Computed values

compound	case	method	acoustic phonon contribution to electron resistivity (to the nearest 5%) [%]	conduction-band density-of-states mass from the HSE06 band structure [m_e]
PbSb2O6-type CaSb$_{2}$O$_{6}$	carriers: electrons	PBEsol, with HSE06's band energies	0.00	0.41